| Compound | Symmetry | System | Method | Remark | Result |
|---|---|---|---|---|---|
| α-Bi2O3 | - | hole-type charge carriers | r2SCAN + spin-orbit coupling | - | largest ratio of power factor to scattering time at room temperature 8.0 ×10¹⁰ W/(m K² s); largest ratio of power factor to scattering time at 600 K 21 ×10¹⁰ W/(m K² s); largest ratio of power factor to scattering time at 900 K 29 ×10¹⁰ W/(m K² s) |
| ZnSeO3·H2O | P2_1/c | electron carriers | r2SCAN + spin-orbit coupling | - | largest ratio of power factor to scattering time at room temperature 11 ×10¹⁰ W/(m K² s); largest ratio of power factor to scattering time at 600 K 16 ×10¹⁰ W/(m K² s); largest ratio of power factor to scattering time at 900 K 16 ×10¹⁰ W/(m K² s) |
| Ca2ZnSb2 | Cmc2_1 | hole-type charge carriers | HSE06 + spin-orbit coupling | - | largest ratio of power factor to scattering time at room temperature 3.1 ×10¹⁰ W/(m K² s); largest ratio of power factor to scattering time at 600 K 9.7 ×10¹⁰ W/(m K² s); largest ratio of power factor to scattering time at 900 K 18 ×10¹⁰ W/(m K² s) |
| Y3ScO6 | Cmc21 | electrons | HSE06 + spin-orbit coupling | - | largest ratio of power factor to scattering time at room temperature 8.3 ×10¹⁰ W/(m K² s); largest ratio of power factor to scattering time at 600 K 14 ×10¹⁰ W/(m K² s); largest ratio of power factor to scattering time at 900 K 17 ×10¹⁰ W/(m K² s) |
| DyH3 | P-3c1 | electron carriers | r2SCAN + spin-orbit coupling | The undoped crystal's own electrons and holes change the coefficient by 10 μV/K or more up to 10¹⁹ per cm³ at 300 K, up to 10²⁰ at 600 K and up to 10²⁰ at 900 K, and the second set's often at heavier doping and lower temperature too. Those values, of which some even have their sign reversed, hang on the gap, and on giving electrons and holes the same relaxation time. r2SCAN can close a real gap. In the DFT code and without spin-orbit coupling, HSE06 gives these bands a gap of 0.22 eV | maximum S²σ/τ at 600 K for abs(S) ≥ 100 μV/K 6.5 ×10¹⁰ W/(m K² s); maximum S²σ/τ at 900 K for abs(S) ≥ 100 μV/K 12 ×10¹⁰ W/(m K² s) |
| Mg3Sn(CO3)4 | R32 | hole-type charge carriers | HSE06 + spin-orbit coupling | The holes are so heavy that they may hop rather than move in bands, which the calculation assumes | largest ratio of power factor to scattering time at room temperature 12 ×10¹⁰ W/(m K² s); largest ratio of power factor to scattering time at 600 K 15 ×10¹⁰ W/(m K² s); largest ratio of power factor to scattering time at 900 K 14 ×10¹⁰ W/(m K² s) |
| CsS3 | P-1 | electrons | HSE06 + spin-orbit coupling | - | largest ratio of power factor to scattering time at room temperature 4.6 ×10¹⁰ W/(m K² s); largest ratio of power factor to scattering time at 600 K 6.9 ×10¹⁰ W/(m K² s); largest ratio of power factor to scattering time at 900 K 9.7 ×10¹⁰ W/(m K² s) |
| Ba3SrTa2O9 | P-3m1 | holes | r2SCAN + spin-orbit coupling | - | largest ratio of power factor to scattering time at room temperature 30 ×10¹⁰ W/(m K² s); largest ratio of power factor to scattering time at 600 K 42 ×10¹⁰ W/(m K² s); largest ratio of power factor to scattering time at 900 K 46 ×10¹⁰ W/(m K² s) |
| ScAlF6 | Fm-3m | electron carriers | r2SCAN + spin-orbit coupling | The electrons are so heavy that they may hop rather than move in bands, which the calculation assumes | largest ratio of power factor to scattering time at room temperature 15 ×10¹⁰ W/(m K² s); largest ratio of power factor to scattering time at 600 K 12 ×10¹⁰ W/(m K² s); largest ratio of power factor to scattering time at 900 K 9.2 ×10¹⁰ W/(m K² s) |
| GeS2 | P4_2/nmc | electron carriers | r2SCAN + spin-orbit coupling | - | largest ratio of power factor to scattering time at room temperature 19 ×10¹⁰ W/(m K² s); largest ratio of power factor to scattering time at 600 K 56 ×10¹⁰ W/(m K² s); largest ratio of power factor to scattering time at 900 K 95 ×10¹⁰ W/(m K² s) |
| TaO2F | Imma | hole-type charge carriers | HSE06 + spin-orbit coupling | - | largest ratio of power factor to scattering time at room temperature 26 ×10¹⁰ W/(m K² s); largest ratio of power factor to scattering time at 600 K 48 ×10¹⁰ W/(m K² s); largest ratio of power factor to scattering time at 900 K 64 ×10¹⁰ W/(m K² s) |
| Sr8CaP6 | R-3 | hole-type charge carriers | r2SCAN + spin-orbit coupling | The undoped crystal's own electrons and holes change the coefficient by 10 μV/K or more up to 10¹⁸ per cm³ at 900 K, and the second set's often at heavier doping and lower temperature too. Those values hang on the gap, and on giving electrons and holes the same relaxation time. r2SCAN usually makes a gap too narrow. HSE06 gives these bands a gap of 1.23 eV | largest ratio of power factor to scattering time at room temperature 5.0 ×10¹⁰ W/(m K² s); largest ratio of power factor to scattering time at 600 K 12 ×10¹⁰ W/(m K² s); largest ratio of power factor to scattering time at 900 K 19 ×10¹⁰ W/(m K² s) |
| SrCuTaS4 | P21/m | holes | r2SCAN + spin-orbit coupling | - | largest ratio of power factor to scattering time at room temperature 8.7 ×10¹⁰ W/(m K² s); largest ratio of power factor to scattering time at 600 K 22 ×10¹⁰ W/(m K² s); largest ratio of power factor to scattering time at 900 K 29 ×10¹⁰ W/(m K² s) |
| Sb2SeS2 | Pnma | holes | HSE06 + spin-orbit coupling | - | maximum S²σ/τ at room temperature for abs(S) ≥ 100 μV/K 5.4 ×10¹⁰ W/(m K² s); maximum S²σ/τ at 600 K for abs(S) ≥ 100 μV/K 26 ×10¹⁰ W/(m K² s) |
| RuMo2Se4 | P-1 | electron carriers | HSE06 + spin-orbit coupling | - | largest ratio of power factor to scattering time at room temperature 7.1 ×10¹⁰ W/(m K² s); largest ratio of power factor to scattering time at 600 K 18 ×10¹⁰ W/(m K² s); largest ratio of power factor to scattering time at 900 K 24 ×10¹⁰ W/(m K² s) |
| YBi2O4Br | P4/mmm | hole-type charge carriers | HSE06 + spin-orbit coupling | - | maximum S²σ/τ at room temperature for abs(S) ≥ 100 μV/K 10 ×10¹⁰ W/(m K² s) |
| sulvanite Cu3NbSe4 | P-43m | holes | HSE06 + spin-orbit coupling | - | largest ratio of power factor to scattering time at room temperature 12 ×10¹⁰ W/(m K² s); largest ratio of power factor to scattering time at 600 K 33 ×10¹⁰ W/(m K² s); largest ratio of power factor to scattering time at 900 K 51 ×10¹⁰ W/(m K² s) |
| MgZnSi2As4 | I-4 | electron carriers | HSE06 + spin-orbit coupling | - | largest ratio of power factor to scattering time at room temperature 14 ×10¹⁰ W/(m K² s); largest ratio of power factor to scattering time at 600 K 43 ×10¹⁰ W/(m K² s); largest ratio of power factor to scattering time at 900 K 81 ×10¹⁰ W/(m K² s) |
| AgGaTe2 | I-42d | holes | r2SCAN + spin-orbit coupling | The undoped crystal's own electrons and holes change the coefficient by 10 μV/K or more up to 10¹⁸ per cm³ at 900 K, and the second set's often at heavier doping and lower temperature too. Those values hang on the gap, and on giving electrons and holes the same relaxation time. r2SCAN usually makes a gap too narrow. HSE06 gives these bands a gap of 1.05 eV | maximum S²σ/τ at room temperature for abs(S) ≥ 100 μV/K 4.7 ×10¹⁰ W/(m K² s) |
| BaSr2Te3 | P-3m1 | hole-type charge carriers | r2SCAN + spin-orbit coupling | - | largest ratio of power factor to scattering time at room temperature 5.7 ×10¹⁰ W/(m K² s); largest ratio of power factor to scattering time at 600 K 14 ×10¹⁰ W/(m K² s) |
| Bi2TeO6 | P21/c | electrons | r2SCAN + spin-orbit coupling | - | largest ratio of power factor to scattering time at room temperature 16 ×10¹⁰ W/(m K² s); largest ratio of power factor to scattering time at 600 K 24 ×10¹⁰ W/(m K² s); largest ratio of power factor to scattering time at 900 K 26 ×10¹⁰ W/(m K² s) |
| Cu2CdSiSe2S2 | C2 | electron carriers | HSE06 + spin-orbit coupling | - | largest ratio of power factor to scattering time at room temperature 1.7 ×10¹⁰ W/(m K² s); largest ratio of power factor to scattering time at 600 K 4.6 ×10¹⁰ W/(m K² s); largest ratio of power factor to scattering time at 900 K 11 ×10¹⁰ W/(m K² s) |
| Zn(AsF6)F | Imma | hole-type charge carriers | HSE06 + spin-orbit coupling | - | largest ratio of power factor to scattering time at room temperature 8.4 ×10¹⁰ W/(m K² s); largest ratio of power factor to scattering time at 600 K 17 ×10¹⁰ W/(m K² s); largest ratio of power factor to scattering time at 900 K 21 ×10¹⁰ W/(m K² s) |
| BaGaAlSe4 | P4/nbm | electrons | HSE06 + spin-orbit coupling | - | maximum S²σ/τ at room temperature for abs(S) ≥ 100 μV/K 2.5 ×10¹⁰ W/(m K² s); maximum S²σ/τ at 600 K for abs(S) ≥ 100 μV/K 7.1 ×10¹⁰ W/(m K² s); maximum S²σ/τ at 900 K for abs(S) ≥ 100 μV/K 18 ×10¹⁰ W/(m K² s) |
| KAlTe2 | I4/mcm | holes | r2SCAN + spin-orbit coupling | - | largest ratio of power factor to scattering time at room temperature 12 ×10¹⁰ W/(m K² s); largest ratio of power factor to scattering time at 600 K 28 ×10¹⁰ W/(m K² s); largest ratio of power factor to scattering time at 900 K 39 ×10¹⁰ W/(m K² s) |
| Cu2ZnSiS4 | Pmn21 | electrons | r2SCAN + spin-orbit coupling | - | maximum S²σ/τ at room temperature for abs(S) ≥ 100 μV/K 2.1 ×10¹⁰ W/(m K² s); maximum S²σ/τ at 600 K for abs(S) ≥ 100 μV/K 34 ×10¹⁰ W/(m K² s) |
| Nd2O2(O2) | C2/m | holes | r2SCAN + spin-orbit coupling | - | largest ratio of power factor to scattering time at room temperature 24 ×10¹⁰ W/(m K² s); largest ratio of power factor to scattering time at 600 K 42 ×10¹⁰ W/(m K² s); largest ratio of power factor to scattering time at 900 K 47 ×10¹⁰ W/(m K² s) |
| MgGaAlTe2Se2 | P1 | electron carriers | HSE06 + spin-orbit coupling | - | largest ratio of power factor to scattering time at room temperature 6.8 ×10¹⁰ W/(m K² s); largest ratio of power factor to scattering time at 600 K 21 ×10¹⁰ W/(m K² s); largest ratio of power factor to scattering time at 900 K 37 ×10¹⁰ W/(m K² s) |
| Na2Zn2Si2O7 | Ama2 | hole-type charge carriers | HSE06 + spin-orbit coupling | - | largest ratio of power factor to scattering time at room temperature 15 ×10¹⁰ W/(m K² s); largest ratio of power factor to scattering time at 600 K 21 ×10¹⁰ W/(m K² s); largest ratio of power factor to scattering time at 900 K 22 ×10¹⁰ W/(m K² s) |
| Cd4Te2SeS | I-42m | electron carriers | HSE06 + spin-orbit coupling | - | largest ratio of power factor to scattering time at room temperature 1.3 ×10¹⁰ W/(m K² s); largest ratio of power factor to scattering time at 600 K 3.7 ×10¹⁰ W/(m K² s); largest ratio of power factor to scattering time at 900 K 6.7 ×10¹⁰ W/(m K² s) |
| Sr3CrN3 | P63/m | holes | HSE06 + spin-orbit coupling | - | largest ratio of power factor to scattering time at room temperature 0.0089 ×10¹⁰ W/(m K² s) |
| stannite Cu2HgSnS4 | - | electron carriers | r2SCAN + spin-orbit coupling | The undoped crystal's own electrons and holes change the coefficient by 10 μV/K or more up to 10¹⁸ per cm³ at 300 K, up to 10¹⁹ at 600 K and up to 10¹⁹ at 900 K, and the second set's often at heavier doping and lower temperature too. Those values hang on the gap, and on giving electrons and holes the same relaxation time. r2SCAN usually makes a gap too narrow. HSE06 gives these bands a gap of 0.70 eV | maximum S²σ/τ at 900 K for abs(S) ≥ 100 μV/K 7.3 ×10¹⁰ W/(m K² s) |